Simulation summary

bertrandite (Be$_{4}$Si$_{2}$O$_{7}$(OH)$_{2}$), electrons | r2SCAN + spin-orbit coupling | Seebeck coefficient at 300 K and a carrier concentration of 1e+18 cm⁻³ -410 uV/K | Seebeck coefficient at 300 K and a carrier concentration of 1e+19 cm⁻³ -219 uV/K | Seebeck coefficient at 300 K and a carrier concentration of 1e+20 cm⁻³ -72 uV/K
LaScGeO$_{5}$ (#15), holes | r2SCAN + spin-orbit coupling | Seebeck coefficient at 300 K and a carrier concentration of 1e+18 cm⁻³ 637 uV/K | Seebeck coefficient at 300 K and a carrier concentration of 1e+19 cm⁻³ 440 uV/K | Seebeck coefficient at 300 K and a carrier concentration of 1e+20 cm⁻³ 257 uV/K | Seebeck coefficient at 300 K and a carrier concentration of 1e+21 cm⁻³ 139 uV/K
defect chalcopyrite CdGa2Se4 (I-4), holes | HSE06 + spin-orbit coupling | Seebeck coefficient at 300 K and a carrier concentration of 1e+18 cm⁻³ 483 uV/K | Seebeck coefficient at 300 K and a carrier concentration of 1e+19 cm⁻³ 299 uV/K | Seebeck coefficient at 300 K and a carrier concentration of 1e+20 cm⁻³ 160 uV/K | Seebeck coefficient at 300 K and a carrier concentration of 1e+21 cm⁻³ 63 uV/K
CuGa$_{3}$P$_{2}$Se$_{2}$ (#115), electrons | HSE06 + spin-orbit coupling | Seebeck coefficient at 300 K and a carrier concentration of 1e+18 cm⁻³ -280 uV/K | Seebeck coefficient at 300 K and a carrier concentration of 1e+19 cm⁻³ -150 uV/K | Seebeck coefficient at 300 K and a carrier concentration of 1e+20 cm⁻³ -63 uV/K
Y$_{4}$AgBiS$_{8}$ (#160), electrons | HSE06 + spin-orbit coupling | Seebeck coefficient at 300 K and a carrier concentration of 1e+18 cm⁻³ -510 uV/K | Seebeck coefficient at 300 K and a carrier concentration of 1e+19 cm⁻³ -316 uV/K | Seebeck coefficient at 300 K and a carrier concentration of 1e+20 cm⁻³ -146 uV/K | Seebeck coefficient at 300 K and a carrier concentration of 1e+21 cm⁻³ -53 uV/K
Ge$_{2}$As$_{2}$Te$_{5}$ (#164), electrons | HSE06 + spin-orbit coupling | Seebeck coefficient at 300 K and a carrier concentration of 1e+18 cm⁻³ -459 uV/K | Seebeck coefficient at 300 K and a carrier concentration of 1e+19 cm⁻³ -269 uV/K | Seebeck coefficient at 300 K and a carrier concentration of 1e+20 cm⁻³ -107 uV/K | Seebeck coefficient at 300 K and a carrier concentration of 1e+21 cm⁻³ -54 uV/K
Ga3VO7 (R3m), electrons | r2SCAN + spin-orbit coupling (remark: The electrons are so heavy that they may hop rather than move in bands, which the calculation assumes) | Seebeck coefficient at 300 K and a carrier concentration of 1e+18 cm⁻³ -840 uV/K | Seebeck coefficient at 300 K and a carrier concentration of 1e+19 cm⁻³ -641 uV/K | Seebeck coefficient at 300 K and a carrier concentration of 1e+20 cm⁻³ -443 uV/K | Seebeck coefficient at 300 K and a carrier concentration of 1e+21 cm⁻³ -245 uV/K